First-principles data

We ran DFT (PBEsol) on GaN (space group R3m, #160) ((0001) biaxial strain, ε_∥ = +1.6%, ε_⊥ = 0) and found that its strain energy is 8.315 meV atom⁻¹ and its mean in-plane stress σ_∥ (positive = tensile) is 7.065 GPa. We ran r²SCAN+rVV10 on HoMg(100) (Pm-3m) grown on Ta3N5(110) (Cmcm) (remark: this method failed a lab check: work of separation) and found that its work of separation W_sep is 2.93 J/m2. When ordered In0.25Ga0.75Te (space group P63mc, #186) is calculated with r²SCAN+rVV10, the theoretical density is 5.47 g/cm3, the energy above the lowest-energy combination of other phases is 17 meV atom⁻¹ and the atomisation energy per atom is 3.12 eV atom⁻¹. We ran r2SCAN meta-GGA on HfCrP (space group Pnma, #62) and found that its NN Cr–P separation is 2.43 angstrom and its NN Hf–P separation is 2.65 angstrom. We ran r2SCAN meta-GGA on Sc2SbN (space group P4/nmm, #129) and found that its spectral position of the reflectivity minimum is 650 nm and its R at the reflectance dip is 39 %. When MnFe2O4 (space group R3m, #160) is calculated with r²SCAN+U+rVV10, the rigidity modulus is 43 GPa and the Young's modulus is 115 GPa. When MoCuPt (space group I4mm, #107) is calculated with DFT (PBEsol), the ab-plane ρ × λ is 8.671 10⁻¹⁶ Ω m², the ρ × λ parallel to the c axis is 14.35 10⁻¹⁶ Ω m², the ν_VRH is 0.295, the longitudinal acoustic velocity (polycrystalline average) is 5.319 km/s, the v_t (polycrystal) is 2.866 km/s and the elastic Debye temperature θ_D is 396.9 K. When CuCdVO4(111) surface (space group Cmcm, #63) (terminated by half a plane of Cd, with O beneath) is calculated with r2SCAN meta-GGA, the theoretical surface gap is 1.19 eV. We ran r2SCAN meta-GGA on PdNb2O6 (space group C2/c, #15) and found that its rigidity modulus is 42.9 GPa, its Young's modulus is 116 GPa, its Poisson's ratio is 0.35, its theoretical density is 5.48 g/cm3, its modulus of hydrostatic compression is 120 GPa and its universal anisotropy index A^U is 2.8. When the (110) surface of Ra2PbTeO6 (space group Fm-3m) (12.3 Å film) is calculated with HSE06 hybrid DFT, the mean nearest-neighbour distance is 2.129 angstrom, the extent of the slab's atomic coordinates along the surface normal is 11.27 angstrom and the min. internuclear distance is 1.868 angstrom. When Mg on Ho's site in CsHoCdTe3 (space group Cmcm) is calculated with r²SCAN+rVV10 with HSE06 band edges (remark: further charges may be stable; 4f levels left out), the acceptor ionization energy (0/-) is 0.39 eV and the acceptor level (0/-) below E_c is 1.81 eV. We ran r2SCAN meta-GGA on TaPtSi (space group P-62m) and found that its 5d-projected local density of states at the Fermi level per eV per tantalum atom is 1.10, its 5d-projected local density of states at the Fermi level per eV per platinum atom is 0.23 and its 3p-projected local density of states at the Fermi level per eV per silicon atom is 0.066. We ran r²SCAN+rVV10 on Cs2MnVS4 (space group Fddd, #70) and found that its number of electrons in occupied 3p states per S atom is 4.9 and its DOS-weighted average of E − E_VBM over occupied S 3p states is -3.08 eV. We ran r²SCAN+rVV10 on the Nb(110)/CoSi(110) (FeSi type) interface (remark: this method failed its lab check) and found that its work of separation W_sep is 3.98 J/m2, its work of adhesion (lesser of the work of separation and twice the metal surface energy) is 3.98 J/m2 and its equilibrium contact angle is 53 degrees. We ran r2SCAN meta-GGA on CuMgO2 (space group I41/amd) (at 600 K) and found that its κ_lat (a axis) is 10 W m⁻¹ K⁻¹, its lattice thermal conductivity along the b axis is 10 W m⁻¹ K⁻¹ and its lattice thermal conductivity along the c axis is 3.9 W m⁻¹ K⁻¹. When CaMnSn (space group P4/nmm) is calculated with r2SCAN meta-GGA, the energy above the convex hull is 0.0 meV atom⁻¹, the atomisation energy per atom is 3.40 eV atom⁻¹, the theoretical density is 4.71 g/cm3 and the formation energy E_f calculated with spin–orbit coupling (SOC) is -0.544 eV atom⁻¹.